Computed values

## CdIn2SiAs4 (I-42m)
r2SCAN+rVV10 results
shortest Si–As distance: 2.36 Å
shortest In–As distance: 2.63 Å
shortest Cd–As distance: 2.66 Å